Calculated properties

germanium diphosphide [Pa-3, #205] / r²SCAN / Re ε_r at 633 nm wavelength: 10 / imaginary dielectric function ε_2(633 nm): 23